DFT results

AM05 predicts that orthorhombic MgCdZn3Se5 [Imm2, no. 44] has an average volume per atom of 24.3 Å^3/atom.
r2SCAN meta-GGA gives hexagonal calcium telluride (CaTe) [P6_3/mmc, no. 194] an E_f of -1.78 eV per atom. In experiments on CaTe (B1, Fm-3m), the formation enthalpy is -263.6 kJ/mol, or -1.366 eV/atom (298.15 K).
r2SCAN+rVV10 predicts that Sr2Bi2S5 [P-3m1] has a mean Sr Bader volume of 18.4 Å^3, a mean Bi Bader volume of 23.1 Å^3 and a mean S Bader volume of 31.4 Å^3.
r2SCAN+rVV10 predicts that monoclinic Tl2SmP2S7 [C2/c, no. 15] has a closest P–S contact distance of 2.00 angstrom, a closest Sm–S contact distance of 2.84 angstrom and a closest Tl–S contact distance of 3.15 angstrom.
r2SCAN meta-GGA gives monoclinic CsGdMo2O8 [P2/c, no. 13] a mean Cs Bader volume of 37.0 Å^3, a mean Gd Bader volume of 13.9 Å^3, a mean Mo Bader volume of 10.1 Å^3 and a mean O Bader volume of 15.8 Å^3.
HSE06 hybrid DFT predicts that tetragonal GaCrTaO6 [P4_2nm, no. 102] has a largest magnitude of the magnetisation integrated over one Cr-centred atomic sphere of 1.73 Bohr magnetons.
BEEF-vdW gives orthorhombic CaCdTi4O8 [Amm2, no. 38] a calculated bandgap energy of 0.00 eV.
r2SCAN meta-GGA predicts that amorphous Si0.73Y0.27O1.093N0.514 (remark: a learned potential made the glass) has a ΔE_form of -2.487 eV per atom.
HSE06@PBE gives ferruccite (sodium tetrafluoroborate) ([001] axis strained uniaxially by -1.2%) a calculated bandgap energy of 10.39 eV.
PBE0 gives tetragonal MgAu2SiTe4 [I-42m, no. 121] a calculated Eg (direct) of 1.306 eV.
r2SCAN meta-GGA predicts that SmMn2Ge2 [I4/mmm] has an unscreened plasma frequency of 1.68 eV, a √⟨v_F²⟩ of 1.93 ×10⁵ m/s, a bulk resistivity × electron mean free path of 38.7 ×10⁻¹⁶ Ω m², a lowest Drude plasma frequency of 1.56 eV, a max. plasma freq. of 1.90 eV and an electrical resistivity times electron mean free path (ρ·λ) for transport along the best axis of 36.5 ×10⁻¹⁶ Ω m².
r2SCAN meta-GGA gives monoclinic LiMnRuO6 [C2, no. 5] a separation of the two highest valence bands in the VBM spin channel of 0.37 eV.
r2SCAN+rVV10 gives monoclinic C4H12F6N2Si [C2/c, no. 15] a hydrostatic pressure coefficient of the energy gap of 207 meV/GPa, a calculated band gap volume deformation potential of -3.44 eV, a calculated rate of change of the minimum vertical gap with the natural logarithm of volume of -3.57 eV and a bulk modulus of elasticity of 16.6 GPa.
optB86b-vdW gives tetragonal RuCu [P4/nmm, no. 129] a DOS within ~0.2 eV of EF of 0.864 states/eV per atom and a Fermi velocity averaged over the Fermi surface of 4.272 10⁵ m/s.
r2SCAN+rVV10 gives AlB2-type YSi2(10-11)/rock-salt ThSe(100) an ideal work of separation of 1.22 J/m^2, a minimum distance across the interface d_min of 2.93 angstrom and a contact potential difference of 1.46 eV.
GGA-PBEsol gives tetragonal Y2Au3AgGa4 [P-4m2, no. 115] a DOS within ~0.4 eV of EF of 0.476 states/eV per atom.
r2SCAN+rVV10 predicts that tetragonal Sr2ZnBi5 [I4mm, no. 107] has an elastic shear modulus of 12.1 GPa, an E-modulus of 31.5 GPa, a Poisson's coefficient ν of 0.30, a density ρ of 8.61 g/cm^3, a bulk modulus of elasticity of 26.2 GPa and a universal elastic anisotropy index of 1.0.
r2SCAN meta-GGA gives rhombohedral palladium silicide (Pd2Si) [R-3m, no. 166] a closest Pd–Si contact distance of 2.43 angstrom.
r2SCAN meta-GGA gives rhombohedral Sc3In3AlN7 [R3m, no. 160] (remark: without LO-TO splitting) a highest phonon wavenumber at q = 0 (without LO–TO splitting) of 665 cm⁻¹.
r2SCAN+rVV10 gives orthorhombic Sr3SiO [Pnma, no. 62] a mean Sr Bader volume of 20.1 Å^3, a mean Si Bader volume of 50.0 Å^3 and a mean O Bader volume of 16.3 Å^3.
r2SCAN meta-GGA predicts that orthorhombic Rh2Pt [Immm, no. 71] has an imaginary part of the interband dielectric function at 0.5 eV of 106, an imaginary part of the interband dielectric function at 0.75 eV of 70, an imaginary part of the interband dielectric function at 1 eV of 58, an imaginary part of the interband dielectric function at 1.25 eV of 48, an imaginary part of the interband dielectric function at 1.5 eV of 41 and an imaginary part of the interband dielectric function at 2 eV of 27.
MACE-MPA-0 (machine-learned potential) gives tetragonal hafnium germanate (HfGeO4) [I4_1/amd, no. 141] an E_f of -2.76 eV per atom.
r2SCAN+rVV10 gives the (001) surface plane of monoclinic C2H3KS3 [P2_1/c, no. 14] (S-terminated, with H beneath, from the bulk band edges) a surface IP of 5.52 eV.
r2SCAN meta-GGA predicts that VWMnCo9 [R3m] has a K0 of 192 GPa.
HISS gives the (11-20) surface plane of rhombohedral BaPd2Au [R-3m, no. 166] (thickness t = 9.2 Å) a calculated bandgap energy of 0.00 eV.
r2SCAN + SOC predicts that triclinic C14H10N4O6S [P-1, no. 2] has a hole-band spin splitting of 0.00 meV, a linear spin-splitting coefficient for holes of 0.00 eV Å, a magnitude of the conduction-band spin splitting of 0.00 meV and a spin-splitting coefficient αCB of 0.00 eV Å.
r2SCAN meta-GGA gives tetragonal TcAg2Zn [P4/nmm, no. 129] a magnetic moment per atom of 0.00 μB/atom.
HSE12s predicts that a neutral Ag antisite on the Ga site (AgGa) in tetragonal Sc2AgGa [P4/mmm, no. 123] (calculated in a cell of 32 atoms) has a DOS within ~0.4 eV of EF of 0.523 states/eV per atom.
r2SCAN meta-GGA gives orthorhombic Er3SiO4(SeO3)2F [Pnna, no. 52] an energy separation between the two highest valence bands of 0.00 eV.
r2SCAN+rVV10 gives orthorhombic InAlSe3 [Cmc2_1, no. 36] a K0 of 34 GPa.
r2SCAN meta-GGA predicts that orthorhombic TaRu [Cmmm, no. 65] has a total DOS at the Fermi energy calculated with SOC of 0.80 per eV per atom and an E_coh (SOC) of 7.19 eV per atom.
r2SCAN meta-GGA predicts that orthorhombic YNbNi2Sn2 [Pmn2_1, no. 31] has a hole effective mass along the b axis of 0.93 m_e, an effective mass of holes in the c direction of 1.2 m_e and a hole effective mass along a of 1.7 m_e.